First-principles data

1. double perovskite Ca2MnReO6: r²SCAN conventional cell volume 233.6 Å³, number of formula units Z 2
2. Ti2Nb4Ni9 (space group No. 8): r²SCAN conventional cell volume (Z = 2) 393.6 Å³, volume per atom 13.12 Å³
3. Ti4C2SnP (space group No. 187): optB88-vdW conventional cell volume 111.6 Å³, number of atoms in the cell 8
4. Rb2AgBiBr6 (space group Fm-3m): GGA-PBEsol conventional cell volume 1387 Å³, number of atoms in the cell 40